tetragonal LiBO2 was studied in r²SCANh, where its total magnetization per formula unit equals 0.00 μ_B. Within DFT-r2SCAN, Cs2NaBiBr6 [Fm-3m] is found to have a total magnetization per formula unit of 0.00 μ_B. Within r²SCAN+rVV10, CsSmGeSe4 [#19] (remark: 4f moments left out) is found to have a total magnetization per formula unit of 0.00 μ_B. Within DFT-r2SCAN, the Sc-Pd-Zn compound Sc8PdZn2 [#12] is found to have a total magnetization per formula unit of 1.29 μ_B.